Compound, Space group, Method, Remark, Result
Ca6Zn5Ga, Cmmm, r2SCAN meta-GGA, -, energy above hull 32 meV/atom; cohesive energy 2.17 eV/atom; states at Fermi level 0.60 per eV per atom; unenhanced Sommerfeld coefficient 16.9 mJ/(mol K²); density 3.62 g/cm³
Ni3Sn with Au on 5 of 18 Ni sites, -, r2SCAN meta-GGA, it fails the test of stability, volume change on forming from the elements -12.8 %; heat of formation -0.0776 eV/atom; energy above competing phases 0.088 eV/atom
Co2Zn2B, P4/mbm, r2SCAN meta-GGA, -, energy above hull 105 meV/atom; cohesive energy 3.77 eV/atom; states at Fermi level 0.11 per eV per atom; unenhanced Sommerfeld coefficient 1.25 mJ/(mol K²); density 7.82 g/cm³
Na2Mg(CO3)2, R-3, r2SCAN meta-GGA, -, vibrational entropy (50 K) 10 J/(mol K); vibrational entropy (100 K) 47 J/(mol K); vibrational entropy (200 K) 126 J/(mol K); vibrational entropy (298 K) 191 J/(mol K); vibrational entropy (600 K) 336 J/(mol K); vibrational entropy (1000 K) 460 J/(mol K)